| formula | space group | system | functional | remark | result |
|---|---|---|---|---|---|
| hexagonal MgCN2 | P63/mmc | hydrogen in an interstitial position (H_i) | r2SCAN with HSE06 band edges | - | transition level ε(+1/-1) measured from the VBM 2.50 eV; transition level ε(+1/-1) measured down from the CBM 2.47 eV |
| monoclinic Sr2Zn2As3 | C2/m | arsenic vacancy (VAs), 4i position, fractional coordinates 0.43, 0, 0.38 | r2SCAN with HSE06 band edges | - | transition level ε(+1/0) measured from the VBM 0.48 eV; donor ionization energy (+1/0) 0.17 eV; acceptor ionization energy (0/-1) 0.54 eV; transition level ε(0/-1) measured down from the CBM 0.12 eV |
| huntite (CaMg3(CO3)4) | - | hydrogen in an interstitial position (H_i) | HSE06 | - | transition level ε(+1/-1) measured from the VBM 3.77 eV; transition level ε(+1/-1) measured down from the CBM 3.26 eV |
| monoclinic Ga3AlN4 | Pm | gallium vacancy (VGa), Wyckoff position 1a (0.5, 0, 0.67) | r2SCAN with HSE06 band edges | - | acceptor ionization energy (0/-1) 1.67 eV; transition level ε(0/-1) measured down from the CBM 2.05 eV; transition level ε(-1/-2) measured from the VBM 2.10 eV; transition level ε(-1/-2) measured down from the CBM 1.62 eV; transition level ε(-2/-3) measured from the VBM 2.65 eV; transition level ε(-2/-3) measured down from the CBM 1.07 eV |
| wurtzite GaN | P63mc | N vacancy | HSE06 | further charges may be stable | transition level ε(+3/+1) measured from the VBM 0.49 eV; transition level ε(+3/+1) measured down from the CBM 2.70 eV; transition level ε(+1/0) measured from the VBM 3.10 eV; donor ionization energy (+1/0) 0.09 eV |
| monoclinic Li3Zn2SbO6 | C2/m | zinc antisite on the antimony site (ZnSb) | r2SCAN with HSE06 band edges | further charges may be stable | transition level ε(-2/-3) measured from the VBM 2.21 eV; transition level ε(-2/-3) measured down from the CBM 2.33 eV |
| orthorhombic Bi3GaS6 | Cmc21 | bismuth-site lead (PbBi), 8b (0.19, 0.4, 0.07) | r2SCAN+rVV10 with HSE06 band edges | - | transition level ε(+3/+1) measured from the VBM 0.54 eV; transition level ε(+3/+1) measured down from the CBM 1.61 eV; transition level ε(+1/-1) measured from the VBM 0.88 eV; transition level ε(+1/-1) measured down from the CBM 1.26 eV |
| tetragonal AgCuCdSiTe4 | I-4 | copper vacancy (VCu) | HSE06 | - | acceptor ionization energy (0/-1) 0.04 eV; transition level ε(0/-1) measured down from the CBM 1.13 eV |
| cubic Cd3BeS4 | P-43m | sulfur-site fluorine (FS) | r2SCAN with HSE06 band edges | - | transition level ε(+1/-1) measured from the VBM 1.75 eV; transition level ε(+1/-1) measured down from the CBM 1.01 eV |
| Ga7AlAs8 | F-43m | As on Al's site | HSE06 | further charges may be stable | transition level ε(+2/+1) measured from the VBM 0.53 eV; transition level ε(+2/+1) measured down from the CBM 0.93 eV; transition level ε(+1/0) measured from the VBM 0.94 eV; donor ionization energy (+1/0) 0.52 eV |
| MoO3 | Pna21 | interstitial Li | r2SCAN with HSE06 band edges | - | transition level ε(+1/0) measured from the VBM 3.06 eV; donor ionization energy (+1/0) 0.02 eV |
| cubic C | Fd-3m | defect pair of germanium at a substitutional site and silicon at a substitutional site (GeC–SiC) | r²SCAN | - | transition level ε(+1/0) measured from the VBM 0.07 eV |
| monoclinic Cu2HgGeTe2Se2 | C2 | tellurium-site nitrogen (NTe) | HSE06 | - | acceptor ionization energy (0/-1) 0.06 eV; transition level ε(0/-1) measured down from the CBM 0.36 eV |
| Cd2ZnSe3 | Imm2 | interstitial H | HSE06 | further charges may be stable | transition level ε(+1/-1) measured from the VBM 1.68 eV; transition level ε(+1/-1) measured down from the CBM 0.03 eV |
| monoclinic PdSeO3 | P21/m | oxygen-site nitrogen (NO), site multiplicity 2, Wyckoff letter e, coordinates 0.29 0.25 0.94 | HSE06 | - | acceptor ionization energy (0/-1) 1.49 eV; transition level ε(0/-1) measured down from the CBM 1.35 eV |
| rhombohedral Au3SbS3 | R3c | gold vacancy (VAu) | HSE06 | - | acceptor ionization energy (0/-1) 0.30 eV; transition level ε(0/-1) measured down from the CBM 1.71 eV |
| monoclinic SrSn2Cl6·5H2O | C2/c | tin-site antimony (SbSn) | HSE06 | - | transition level ε(+1/-1) measured from the VBM 2.66 eV; transition level ε(+1/-1) measured down from the CBM 2.16 eV; transition level ε(-1/-2) measured from the VBM 3.37 eV; transition level ε(-1/-2) measured down from the CBM 1.45 eV; transition level ε(-2/-3) measured from the VBM 3.48 eV; transition level ε(-2/-3) measured down from the CBM 1.34 eV |
| orthorhombic BaCaMgAsP | Cmc21 | calcium-site lithium (LiCa) | HSE06 | - | acceptor ionization energy (0/-1) 0.02 eV; transition level ε(0/-1) measured down from the CBM 1.29 eV |
| orthorhombic ScVO4 | Cmcm | scandium-site magnesium (Mg_Sc) | HSE06 | - | transition level ε(+1/0) measured from the VBM 0.73 eV; donor ionization energy (+1/0) 3.90 eV; acceptor ionization energy (0/-1) 0.77 eV; transition level ε(0/-1) measured down from the CBM 3.86 eV |
| orthorhombic TaI2Cl2 | Immm | iodine vacancy (VI), Wyckoff position 4j (0.5, 0, 0.19) | r2SCAN+rVV10 with HSE06 band edges | further charges may be stable | transition level ε(+1/0) measured from the VBM 1.52 eV; donor ionization energy (+1/0) 0.48 eV |
| tetragonal Ag2BeSiS4 | I-4 | silicon-site phosphorus (PSi) | r2SCAN with HSE06 band edges | further charges may be stable | transition level ε(+1/-1) measured from the VBM 2.16 eV; transition level ε(+1/-1) measured down from the CBM 1.22 eV; transition level ε(-1/-2) measured from the VBM 3.15 eV; transition level ε(-1/-2) measured down from the CBM 0.23 eV; transition level ε(-2/-3) measured from the VBM 3.26 eV; transition level ε(-2/-3) measured down from the CBM 0.12 eV |
| BeCN2 | I-42d | Cu on Be's site | DD-RSH-CAM | - | transition level ε(+1/0) measured from the VBM 0.26 eV; donor ionization energy (+1/0) 6.99 eV; acceptor ionization energy (0/-1) 3.99 eV; transition level ε(0/-1) measured down from the CBM 3.26 eV |
| Ruddlesden–Popper Sr3Ti2O7 | I4/mmm | strontium-site lithium (LiSr), site multiplicity 4, Wyckoff letter e, coordinates 0 0 0.18 | r2SCAN with HSE06 band edges | further charges may be stable | transition level ε(+2/-1) measured from the VBM 0.93 eV; transition level ε(+2/-1) measured down from the CBM 2.51 eV |
| Sm3Au3Bi4 | I-43d | Mg on Sm's site | HSE06 | 4f levels left out | acceptor ionization energy (0/-1) 0.00 eV; transition level ε(0/-1) measured down from the CBM 0.77 eV |
| γ-Sn3N4 | - | nitrogen-site carbon (CN) | HSE06 | - | transition level ε(+3/+1) measured from the VBM 0.53 eV; transition level ε(+3/+1) measured down from the CBM 1.11 eV; transition level ε(+1/0) measured from the VBM 0.73 eV; donor ionization energy (+1/0) 0.91 eV; acceptor ionization energy (0/-1) 1.06 eV; transition level ε(0/-1) measured down from the CBM 0.57 eV |
| rhombohedral Pb2ZrTiO6 | R3m | hydrogen in an interstitial position (H_i) | r2SCAN with HSE06 band edges | - | transition level ε(+1/-1) measured from the VBM 3.13 eV; transition level ε(+1/-1) measured down from the CBM 0.76 eV |
| chalcopyrite CuGaS2 | - | sulfur-site fluorine (FS) | r2SCAN with HSE06 band edges | - | transition level ε(+1/-1) measured from the VBM 1.34 eV; transition level ε(+1/-1) measured down from the CBM 0.80 eV |
| monoclinic K4Na2Si6O15 | C2/c | sodium vacancy (VNa) | r2SCAN with HSE06 band edges | - | acceptor ionization energy (0/-1) 1.23 eV; transition level ε(0/-1) measured down from the CBM 4.76 eV |
| orthorhombic MgMoTeO6 | P21212 | magnesium antisite on the tellurium site (MgTe) | HSE06 | further charges may be stable | transition level ε(0/-2) measured from the VBM 1.65 eV; transition level ε(0/-2) measured down from the CBM 2.54 eV |
| melt-quenched amorphous Sr20Ti20O60 (at.%) | - | titanium-site aluminum (AlTi), mean of the individual site values | r²SCAN | the same calculation in HSE06 failed its lab check; a learned potential made the glass | acceptor ionization energy (0/-1) 0.49 eV |
| Hf2ON2 | P1 | F on O's site, site 1a at 0.52 0.99 0.7 | DD-RSH-CAM | further charges may be stable | transition level ε(+1/-1) measured from the VBM 3.52 eV; transition level ε(+1/-1) measured down from the CBM 0.03 eV |
| Ag2InAlTe4 | I-4 | Mg on In's site | HSE06 | - | acceptor ionization energy (0/-1) 0.05 eV; transition level ε(0/-1) measured down from the CBM 1.48 eV |